{"formula": "Cu4Pt3", "sg": "R3", "xc": "r2SCAN", "permittivity at 633 nm (ε1)": -9.3, "permittivity at 633 nm (ε2)": 23}
{"formula": "GaZn2CaGe", "sg": "Imm2", "xc": "r2SCAN", "permittivity at 633 nm (ε1)": 8.9, "permittivity at 633 nm (ε2)": 23}